Calculated properties

V3AlO9 [C2/c, no. 15], vacancy on the vanadium sublattice, 8f site at (0.12, 0.1, 0.18), most favorable growth conditions for the defect; r2SCAN with HSE06 band edges (remark: further charges may be stable); formation energy in the -4 charge state with the Fermi level at the valence band maximum: 18.79 eV